Computed values

Crystal; Symmetry; Theory; Remark; Total moment μ_tot [μB per formula unit]
Sn2FeTaO6; P4/mmm; PBEsol; another spin order may be lower; 3.26
HgAs2; P-3m1, #164; r2SCAN+rVV10; -; 0.00
GeMoO4; C2/m, #12; PBEsol; -; 0.00
Ba2SbAs; P31m, #157; r2SCAN; -; 0.00
Na4FeOF4; P-1, #2; r2SCAN+U; -; 0.00
Li3InO3; R-3c, #167; r2SCAN+rVV10; -; 0.00
Sr2LaRuO6; P4/mmm, #123; r2SCAN; another spin order may be lower; 2.93
wakefieldite (yttrium orthovanadate); -; PBE; -; 0.00
CoNi3Be4; Im-3m, #229; PBE; -; 0.00
K3BaHTe2; I4mm, #107; r2SCAN; -; 0.00
orthorhombic barium plutonate; -; r2SCAN+U; -; 4.0
MnMo2Te4; C2/m, #12; r2SCAN+rVV10; -; 0.00